{"compound": "BaNiGe", "space_group": "Cmce", "method": "r2SCAN meta-GGA", "near-Fermi-level density of states (DOS, window half-width ≈ 0.4 eV) [states/eV per atom]": 0.695}
{"compound": "rutile tungsten(IV) oxide", "space_group": "P42/mnm", "method": "WC", "near-Fermi-level density of states (DOS, window half-width ≈ 0.4 eV) [states/eV per atom]": 0.305}
{"compound": "TiTaMoRu", "space_group": "F-43m", "method": "SG4", "near-Fermi-level density of states (DOS, window half-width ≈ 0.4 eV) [states/eV per atom]": 0.671}
{"compound": "La3ScZn4", "space_group": "P4/mmm", "system": "neutral Zn-on-La antisite (12-fold site), 32 atoms/cell", "method": "OFR2", "near-Fermi-level density of states (DOS, window half-width ≈ 0.4 eV) [states/eV per atom]": 0.935}
{"compound": "La2Ni4GaSi3", "space_group": "P-4m2", "method": "DFT-LDA", "near-Fermi-level density of states (DOS, window half-width ≈ 0.4 eV) [states/eV per atom]": 0.707}
{"compound": "γ-gadolinium(III) hydride", "method": "TM", "near-Fermi-level density of states (DOS, window half-width ≈ 0.4 eV) [states/eV per atom]": 0.016, "maximum site-projected spin moment [μB]": 6.772}
{"compound": "Rh2Cd3AuZn6", "space_group": "I4mm", "method": "HSE06 hybrid DFT", "near-Fermi-level density of states (DOS, window half-width ≈ 0.4 eV) [states/eV per atom]": 0.251}
{"compound": "L12 TaCo3", "space_group": "Pm-3m", "system": "Sn substituting for Co, 1 in 24", "method": "DFT-LDA", "near-Fermi-level density of states (DOS, window half-width ≈ 0.4 eV) [states/eV per atom]": 1.036}
{"compound": "Ag8Sn3", "space_group": "C2/m", "system": "substitutional Al impurity at the Sn site (next to 11 Ag and 1 Sn), site fraction 1/9", "method": "HSE06 hybrid DFT", "near-Fermi-level density of states (DOS, window half-width ≈ 0.4 eV) [states/eV per atom]": 0.258}
{"compound": "V5P3N", "space_group": "P63/mcm", "system": "neutral O at an interstitial site, 36 atoms/cell", "method": "r2SCAN meta-GGA", "near-Fermi-level density of states (DOS, window half-width ≈ 0.4 eV) [states/eV per atom]": 0.779}
{"compound": "Ru4Rh2NiAl7", "space_group": "C2/m", "system": "at 3 GPa", "method": "DFT (PBEsol)", "near-Fermi-level density of states (DOS, window half-width ≈ 0.4 eV) [states/eV per atom]": 0.327}
{"compound": "ScIrGa", "space_group": "Pnma", "system": "substitutional Ge impurity at the Ga site, site fraction 1/8", "method": "HSE06 hybrid DFT", "near-Fermi-level density of states (DOS, window half-width ≈ 0.4 eV) [states/eV per atom]": 0.392}
{"compound": "A15 V3Ge", "space_group": "Pm-3n", "method": "DFT (PBEsol)", "near-Fermi-level density of states (DOS, window half-width ≈ 0.4 eV) [states/eV per atom]": 1.276, "max. Γ phonon freq. (computed cell) [cm^-1]": 278.9}
{"compound": "CrGaAl2", "space_group": "I4/mmm", "method": "r2SCAN meta-GGA", "near-Fermi-level density of states (DOS, window half-width ≈ 0.4 eV) [states/eV per atom]": 0.280, "maximum site-projected spin moment [μB]": 2.630}
{"compound": "VIr", "space_group": "C2/m", "method": "r2SCAN meta-GGA", "near-Fermi-level density of states (DOS, window half-width ≈ 0.4 eV) [states/eV per atom]": 1.024}
{"compound": "BaCa2Au2", "space_group": "Cmc21", "method": "r²SCAN+SOC", "near-Fermi-level density of states (DOS, window half-width ≈ 0.4 eV) [states/eV per atom]": 0.657}